Compound; Symmetry; Theory; Result
triclinic C20H20I2N8; P-1; r2SCAN + spin-orbit coupling; "hole-band spin splitting 0.00 meV; k-linear spin-splitting coefficient of the valence band 0.00 eV Å; conduction-band spin splitting 0.00 meV; spin-splitting coefficient αCB 0.00 eV Å"
rhombohedral BaCd2As2O8; R-3; r2SCAN + spin-orbit coupling; "hole-band spin splitting 0.00 meV; k-linear spin-splitting coefficient of the valence band 0.00 eV Å; conduction-band spin splitting 0.00 meV; spin-splitting coefficient αCB 0.00 eV Å"
rhombohedral GaPb2NaO6; R3; r2SCAN + spin-orbit coupling; "hole-band spin splitting 4 meV; conduction-band spin splitting 0.00 meV; spin-splitting coefficient αCB 0.06 eV Å"
trigonal SnLaCsBr6; P312; r2SCAN + spin-orbit coupling; "hole-band spin splitting 40 meV; conduction-band spin splitting 46 meV"
tetragonal CaSF; I4/mmm; r2SCAN + spin-orbit coupling; "hole-band spin splitting 0.00 meV; k-linear spin-splitting coefficient of the valence band 0.00 eV Å; conduction-band spin splitting 0.00 meV; spin-splitting coefficient αCB 0.00 eV Å"
orthorhombic C5H3NO3S; Pna21; r2SCAN + spin-orbit coupling; "hole-band spin splitting 0.00 meV; conduction-band spin splitting 0.00 meV"
rhombohedral Mg3SeO6; R-3; r2SCAN + spin-orbit coupling; "hole-band spin splitting 0.00 meV; k-linear spin-splitting coefficient of the valence band 0.00 eV Å; conduction-band spin splitting 0.00 meV; spin-splitting coefficient αCB 0.00 eV Å"
Pb4O2SBr2; C2/m; r2SCAN + spin-orbit coupling; "hole-band spin splitting 0.00 meV; k-linear spin-splitting coefficient of the valence band 0.00 eV Å; conduction-band spin splitting 0.00 meV; spin-splitting coefficient αCB 0.00 eV Å"